Calculations on AlCu$_{4}$ (P2$_{1}$3, cubic) with r2SCAN yield a volume of the unit cell of 244.2 Å³ and a number of formula units Z of 4.

Calculations on Zr$_{2}$TiHfO$_{8}$ (I$\bar{4}$2m, tetragonal) with MACE-MPA-0 (machine-learned potential) yield a volume of the unit cell of 273.4 Å³, a number of atoms in the cell of 24 and a volume per atom of 11.39 Å³.

With r2SCAN, we obtain for ScHf8TiN12 (P2/m) a volume of the unit cell of 271.3 Å³ and a number of formula units Z of 1.

With r2SCAN, we obtain for ZrHfZnN$_{3}$ (R3m, rhombohedral) a volume of the unit cell (hexagonal axes, 18 atoms) of 236.5 Å³.

With r2SCAN, we obtain for inverse spinel zinc orthostannate (Imma, orthorhombic) a volume of the unit cell of 324.2 Å³, a number of formula units Z of 4 and a volume per atom of 11.58 Å³.

Calculations on NiAs-type titanium arsenide with r²SCAN+rVV10 yield a volume of the unit cell (Z = 2) of 69.88 Å³.

With HSE06, we obtain for GaIn$_{2}$N$_{3}$ (P3m1, trigonal) a volume of the unit cell (Z = 1) of 84.55 Å³ and a volume per atom of 14.09 Å³.

Calculations on Ga$_{5}$N$_{2}$P$_{2}$As (R3m, rhombohedral) with MACE-MPA-0 (machine-learned potential) yield a volume of the unit cell (hexagonal axes) of 529.6 Å³ and a number of atoms in the cell of 30.

With r²SCAN+D4, we obtain for LaB6 (Pm-3m) a volume of the unit cell (Z = 1) of 70.98 Å³.

With PBE, we obtain for GaP (gallium phosphide) (R$\bar{3}$m, rhombohedral) a volume of the unit cell (hexagonal axes, 12 atoms) of 252.2 Å³ and a volume per atom of 21.02 Å³.

With optB88-vdW, we obtain for Cd3PBrI2 (Pm) a volume of the unit cell (Z = 1) of 248.1 Å³ and a volume per atom of 35.44 Å³.

With mBEEF, we obtain for MoSiSb (P4/nmm, tetragonal) a volume of the unit cell of 102.0 Å³, a number of atoms in the cell of 6 and a volume per atom of 17.00 Å³.

With BLYP, we obtain for beta-silver telluride (remark: it relaxed far from the starting structure) a volume of the unit cell (Z = 4) of 727.7 Å³.

Calculations on PtTaSi (Pnma, orthorhombic) with PET-OMAD-S (machine-learned potential) yield a volume of the unit cell of 178.9 Å³, a number of formula units Z of 4 and a volume per atom of 14.91 Å³.

Calculations on Sc$_{3}$O (R$\bar{3}$c, rhombohedral) with SevenNet-l3i5 (machine-learned potential) yield a volume of the unit cell (hexagonal axes, 24 atoms) of 422.0 Å³.

With PBEsol, we obtain for Co$_{6}$IrMo (P4/mmm, tetragonal) a volume of the unit cell of 89.30 Å³ and a number of formula units Z of 1.